Calculated properties

formula; space group; case; theory; γ (most stable face and termination, C-rich limit) [J/m^2]; work function of the most stable termination of the lowest-energy surface in the C-rich limit [eV]
Ti3C2As; P6_3/mmc; rich: C; DFT-PBEsol; 0.88; 5.45